Calculated properties

When Eu1 O7 Ta1 Y2 (space group Cmcm) is calculated with r2SCAN, the cell volume per atom is 13.4 Å³ per atom.

We ran r2SCAN on Cu1 Se2 Y1 (space group P3m1) (at 300 K) and found that its phononic part of the thermal conductivity for heat flow along the crystallographic a axis is 3.7 W/m-K, its lattice thermal conductivity along the b axis is 3.7 W/m-K and its lattice thermal conductivity κl in the c direction is 2.7 W/m-K.